Computed values

Task: estimate the DFT-PBEsol result for trigonal Ge3Si (space group P3m1, No. 156).
Answer: cell volume V 175.9 Å³, number of formula units Z 2 and volume per atom 21.99 Å³

Q: What does DFT-PBEsol give for tetragonal Pb2SeTe (space group P4/mmm, No. 123)?
A: The cell volume V is 124.2 Å³, the number of formula units Z is 1 and the volume per atom is 31.05 Å³.

Task: estimate the MACE-MPA-0 (machine-learned potential) result for tetragonal OZr2 (space group P4_2/mnm, No. 136).
Answer: cell volume V 98.82 Å³ and number of formula units Z 2

Task: estimate the MACE-MPA-0+D3(BJ) (machine-learned potential) result for monoclinic ordered Mg0.5Cd0.5Cl2 (space group C2/m, No. 12).
Answer: cell volume V 277.9 Å³, number of atoms in the cell 12 and volume per atom 23.16 Å³

Q: What does DFT (r2SCAN) give for orthorhombic Au3Ca2Ga5 (space group Ibam, No. 72)?
A: The cell volume V is 799.6 Å³ and the number of atoms in the cell is 40.

Task: estimate the DFT (r2SCAN) result for orthorhombic Al4CuIr3 (space group Pmmm, No. 47).
Answer: cell volume V (8 atoms) 106.8 Å³

Task: estimate the r²SCAN+D3(BJ) result for monoclinic Pt3Se5Te (space group Cm, No. 8).
Answer: cell volume V (18 atoms) 387.6 Å³ and volume per atom 21.53 Å³

Q: What does DFT (r2SCAN) give for columbite-type tin dioxide?
A: The cell volume V (12 atoms) is 143.1 Å³.

Task: estimate the MACE-MPA-0 (machine-learned potential) result for Ta3V3B8 (space group Cm).
Answer: cell volume V 268.0 Å³ and number of atoms in the cell 28

Q: What does DFT (LDA) give for cubic Li3Bi (space group Fm-3m)?
A: The cell volume V is 282.1 Å³ and the number of formula units Z is 4.

Task: estimate the DFT (r2SCAN) result for orthorhombic ordered In0.5Al0.5Sb0.5As0.5 (space group Pmm2, No. 25).
Answer: cell volume V (4 atoms) 114.9 Å³

Q: What does r²SCAN+rVV10 give for Pb2S (space group P-3m1)?
A: The cell volume V is 81.06 Å³ and the number of formula units Z is 1.

Task: estimate the DFT (r2SCAN) result for LaAuOSe (space group Cmme).
Answer: cell volume V (Z = 4) 332.3 Å³

Task: estimate the DFT (LDA) result for CdI2-type silicon disulfide.
Answer: cell volume V 52.33 Å³, number of atoms in the cell 3 and volume per atom 17.44 Å³

Task: estimate the r²SCAN+rVV10 result for tetragonal AcGeTc (space group P4/nmm, No. 129).
Answer: cell volume V 142.7 Å³ and number of atoms in the cell 6

Task: estimate the DFT (r2SCAN) result for orthorhombic NiSiV (space group Pnma, No. 62).
Answer: cell volume V (Z = 4) 143.5 Å³ and volume per atom 11.96 Å³

Q: What does r²SCAN+rVV10 give for monoclinic P4Pt3 (space group Cc, No. 9)?
A: The cell volume V is 1315 Å³, the number of atoms in the cell is 84 and the volume per atom is 15.66 Å³.

Task: estimate the DFT (r2SCAN) result for triclinic Ba2CaSSe3Sr (space group P1, No. 1).
Answer: cell volume V 505.9 Å³, number of formula units Z 2 and volume per atom 31.62 Å³

Q: What does HSE06+D3 give for Bi2Zn5Si4F36 (space group P-3)?
A: The cell volume V is 568.7 Å³ and the number of atoms in the cell is 47.

Q: What does r²SCAN+U give for Ac2CuFeO6 (space group I4/m)?
A: The cell volume V is 246.4 Å³ and the number of atoms in the cell is 20.

Task: estimate the DFT (LDA) result for hexagonal ZnSiN2 (zinc silicon nitride) (space group P-6m2, No. 187).
Answer: cell volume V (4 atoms) 44.26 Å³

Q: What does r²SCAN+U give for RbCu2(SO4)2(OH)·H2O (space group Cm)?
A: The cell volume V (Z = 2) is 399.2 Å³.

Task: estimate the DFT-PBEsol result for rhombohedral CoFe2 (space group R32, No. 155).
Answer: cell volume V (hexagonal axes, 18 atoms) 176.4 Å³ and volume per atom 9.802 Å³

Q: What does DFT (r2SCAN) give for rhombohedral S6SeSn7 (space group R-3, No. 148)?
A: The cell volume V (hexagonal axes, 42 atoms) is 1046 Å³.

Task: estimate the GFN1-xTB (tight binding) result for rhombohedral As2In5NP2 (space group R3m, No. 160).
Answer: cell volume V (hexagonal axes, 30 atoms) 750.0 Å³ and volume per atom 25.00 Å³

Q: What does DFT (r2SCAN) give for Sr2P2PoS5 (space group P-1)?
A: The cell volume V is 521.8 Å³ and the number of atoms in the cell is 20.

Task: estimate the DFT (r2SCAN) result for tetragonal Li2BeH4 (lithium tetrahydroberyllate) (space group I4_1/a, No. 88).
Answer: cell volume V (Z = 16) 1151 Å³

Q: What does DFT (r2SCAN) give for monoclinic Li5O4Sc (space group P2/m, No. 10)?
A: The cell volume V (Z = 1) is 87.40 Å³.

Task: estimate the PET-OMat-S (machine-learned potential) result for GaAlPSb (space group R3m).
Answer: cell volume V (hexagonal axes, 12 atoms) 301.2 Å³ and volume per atom 25.10 Å³

Task: estimate the DFT (r2SCAN) result for Co2NbSi (space group Fm-3m).
Answer: cell volume V (16 atoms) 201.0 Å³ and volume per atom 12.56 Å³

Q: What does DFT-PBE give for orthorhombic Pt3Sn2Zn3 (space group Pmm2, No. 25)?
A: The cell volume V is 145.2 Å³ and the number of atoms in the cell is 8.

Task: estimate the DFT-PBE result for MnFeCo6 (space group P4/mmm).
Answer: cell volume V 88.62 Å³ and number of atoms in the cell 8